Simulation summary

## LuPbO2Cl [P2_1/m]
hybrid DFT (HSE06) results
computed least direct gap: 4.32 eV
computed band gap with spin-orbit coupling: 4.11 eV
density: 7.64 g/cm³
energy above competing phases: 73 meV/atom

## BaZnAs2 [Imm2]
r²SCANh results
computed least direct gap: 0.59 eV
density: 5.79 g/cm³